DFT results

With r²SCAN, we obtain for In4BiP3 in P-43m a mean linear thermal expansion coefficient at 300 K of 5.435 10⁻⁶/K, a mean Grüneisen parameter at 300 K of 0.689, a heat capacity at constant pressure at 300 K of 186.32 J/(mol K) and an entropy at 298.15 K of 291.76 J/(mol K).
Calculations on cubic NbIr3 in Pm-3m, cubic (+1% uniaxial strain along [110]) with PBEsol+DMFT yield an electronic heat capacity coefficient γ of 3.540 mJ/(mol K²).